Calculated properties

r2SCAN+rVV10 gives La7BiO12 in P3m1 a B0 of 119 GPa. r2SCAN with HSE06 band edges predicts that Al_C in B2CS in I-42d has a (2+/+) double donor level above the valence band of 0.18 eV, a (2+/+) double donor level below the conduction band of 2.04 eV, a (+/0) donor level above the valence band of 0.77 eV, a (+/0) donor level below the conduction band of 1.45 eV, a (0/-) acceptor level above the valence band of 1.39 eV and a (0/-) acceptor level below the conduction band of 0.83 eV. PET-OMAD-S (machine-learned potential) gives ZnInGaGeN4 in Pm a mean atomic volume of 12.4 Å³/atom. r2SCAN with HSE06 band edges gives Mg on Y's site in YAl7N8 in Cm (remark: further charges may be stable; Its formation energy is below zero at every Fermi level, so either the crystal takes up this defect in bulk, or a competing phase that would limit it isn't listed) a (0/-) acceptor level above the valence band of 0.89 eV and a (0/-) acceptor level below the conduction band of 3.64 eV.